Simulation summary

r2SCAN predicts that KBaB5O9 (P21/c) (at 600 K) has a 50% quantile of the κL-weighted phonon frequency distribution for a 100 nm grain size of 68 cm^-1 and a 90% quantile of the κL-weighted phonon frequency distribution for a 100 nm grain size of 685 cm^-1.
r2SCAN+rVV10 gives Pmc21 AlGaN2(010) [wurtzite (10-10)] on Pnma SrIn2O4(001) a work of separation W_sep of 1.79 J/m2, a shortest distance across the interface of 1.88 Å and an interface dipole Δ of 0.930 eV.
r2SCAN gives InGa2AlSb4 (I-4) (+3% uniaxial strain along [110], other dimensions held) a lowest optical phonon frequency at Γ (imaginary shown as negative) of 57.43 cm^-1.
r2SCAN gives WMo2 (Fmmm) a tungsten 5d density of states at the Fermi energy per eV per tungsten atom of 0.36 and a molybdenum 4d density of states at the Fermi energy per eV per molybdenum atom of 0.45.
r2SCAN+rVV10 gives In3Te2Se (I4/mmm) a mean atoms-in-molecules (AIM) charge on In of 0.74 e, a mean atoms-in-molecules (AIM) charge on Te of -0.65 e and a mean atoms-in-molecules (AIM) charge on Se of -0.92 e.
r2SCAN gives Mn2Si (P-62m) an imaginary part of the dielectric constant due to interband transitions at 3 eV of 14 and an imaginary part of the dielectric constant due to interband transitions at 5 eV of 7.1.
r2SCAN predicts that TlBa2YF8 (I-4m2) has a first-neighbor distance r(Y–F) of 2.32 Å, a first-neighbor distance r(Ba–F) of 2.67 Å and a first-neighbor distance r(Tl–F) of 2.77 Å.
r2SCAN+rVV10 gives P41212 SiO2(100) on R-3 Ba2BiSbO6(11-20) a shortest distance across the interface of 1.61 Å.
EAM (force field) gives Ta3Pd2 (I4/mmm) (+1% biaxial strain in the (001) plane) a lowest optical phonon frequency at Γ (imaginary shown as negative) of 87.74 cm^-1.
PET-OMAD-S (machine-learned potential) predicts that LaPt2Au (P4/mmm) has a GH of 26.56 GPa, a VRH Young's modulus of 74.88 GPa, an elastic modulus C11 of 163.1 GPa, an elastic modulus C12 of 120.2 GPa, an elastic modulus C13 of 127.6 GPa and an elastic modulus C33 of 166.2 GPa.
r2SCAN predicts that Cs3AlO3 (P21/c) (at 300 K) has a lattice thermal conductivity κL of an individual 100 nm crystallite along the a axis of 0.55 W/m·K, a b-axis κph within one 100 nm crystallite of 0.38 W/m·K and a c-axis lattice thermal conductivity of a single 100 nm grain of 0.56 W/m·K.
r2SCAN+SOC gives CuAg3 (Pm-3m) (on the lattice of PdAg3) (remark: doubtful) a Fermi velocity averaged over the Fermi surface of 10.21 10⁵ m/s.
r2SCAN+rVV10 gives C7H9Cl2GaN (C2/m) a ΔHf of -0.29 eV per atom.
r2SCAN+rVV10 shifted to the HSE06 gap predicts that C14H14O3S (P-1) has a refractive index n at 26° from [010] (λ = 589 nm) of 1.61, a principal index of refraction at λ = 589 nm with vibration direction 26° from c of 1.83 and a refractive index at 589 nm in a direction 38° from the a axis of 2.22.
r2SCAN+U gives SrMnTi(PO4)3 (Cc) a valence-band hole effective mass at an angle of 8° to the reciprocal axis a* of 1.7 mₑ, a hole effective mass at 8 degrees from the crystallographic c direction of 2.3 mₑ and a hole effective mass along [010] of 3.1 mₑ.
r2SCAN gives Ca2LaPd (Pnma) a net magnetic moment μ of 0.15 μB/atom.
r2SCAN predicts that InGa7N8 (Cm) has a calculated bandgap energy of 1.87 eV.
r2SCAN gives Y3ZrN4 (Cmmm) a resistivity ρ at 300 K of 16.5 uOhm cm.
r2SCAN+U predicts that SrCrSn2F8 (Pmmm) has a ΔHf of -2.83 eV per atom.
r2SCAN predicts that Zr8Co3Au (C222) has a density of states at the Fermi level of 1.13 per eV per atom.
r2SCAN predicts that a (0001) slab of Tl2TiF6 (P-3m1) (top layer Tl, then 3 F) has an outward relaxation of surface Tl atoms relative to the slab center of -0.26 Å.
r2SCAN predicts that Li4InSbO6 (C2) has a per-atom electron population of the occupied In(5s) states of 0.6, a mean energy of the filled indium 5s states measured from the valence band edge of -4.59 eV, a per-atom electron population of the occupied In(5p) states of 0.7, a mean energy of the filled indium 5p states measured from the valence band edge of -2.91 eV, a per-atom electron population of the occupied Sb(5s) states of 0.7 and a mean energy of the filled antimony 5s states measured from the valence band edge of -7.11 eV.
r2SCAN with HSE06 band edges gives Mg on Cu's site in CuZn2AlS4 (I-42m) (in the growth that favours it most) (remark: further charges may be stable) a formation energy with the Fermi level at midgap of 0.50 eV.
r2SCAN gives Cu3P11 (Cm) a bulk modulus of 72.7 GPa.